{"formula": "AsRhF₆", "sg": "#148", "xc": "SevenNet-l3i5 (machine-learned potential)", "volume of the unit cell (hexagonal axes, Z = 3) [Å³]": 350.2}
{"formula": "Hf6N5", "sg": "C2/m", "xc": "PBEsol", "volume of the unit cell (22 atoms) [Å³]": 273.1}
{"formula": "ZrGeSi₂O₈", "sg": "#12", "xc": "rigid-ion Morse (force field)", "volume of the unit cell [Å³]": 231.3, "number of formula units Z": 2}
{"formula": "Ga₆Fe₆Hf", "sg": "#71", "xc": "PET-OMat-S (machine-learned potential)", "volume of the unit cell (Z = 2) [Å³]": 357.9}
{"formula": "Ni₄MnGe", "sg": "#12", "xc": "PBEsol", "volume of the unit cell (12 atoms) [Å³]": 132.4}
{"formula": "SiI₄", "sg": "#205", "xc": "BEEF-vdW", "volume of the unit cell (40 atoms) [Å³]": 2068, "volume per atom [Å³]": 51.70}
{"formula": "Co₂Sr₂Ge₂N", "sg": "#12", "xc": "r²SCAN", "volume of the unit cell (Z = 2) [Å³]": 262.8}
{"formula": "GaWS₄", "sg": "#12", "xc": "HSE12s", "volume of the unit cell [Å³]": 461.4, "number of formula units Z": 4}